{"formula": "Sc2TeSe2", "sg": "Immm, #71", "xc": "full matrix elements in PBEsol, on HSE06's bands", "μ_e from full e–ph matrix elements [cm²/(V s)]": 75, "μ_h from full matrix elements [cm²/(V s)]": 300}
{"formula": "NaNdO2", "sg": "I41/amd, #141", "xc": "full matrix elements in PBEsol, on HSE06's bands", "μ_e from full e–ph matrix elements [cm²/(V s)]": 86}
{"formula": "Ba2CuScO4", "sg": "P4/mmm, #123", "xc": "full matrix elements in PBEsol, on HSE06's bands", "μ_e from full e–ph matrix elements [cm²/(V s)]": 10}
{"formula": "rhombohedral LiNbO3", "sg": "R3c, #161", "xc": "full matrix elements in PBEsol, on HSE06's bands", "μ_e from full e–ph matrix elements [cm²/(V s)]": 6}
{"formula": "CsRb2BP2", "sg": "C2/c, #15", "xc": "full matrix elements in PBEsol, on HSE06's bands", "μ_e from full e–ph matrix elements [cm²/(V s)]": 35}
{"formula": "Na2CuP", "sg": "Cmcm, #63", "xc": "full matrix elements in PBEsol, on HSE06's bands", "μ_e from full e–ph matrix elements [cm²/(V s)]": 160}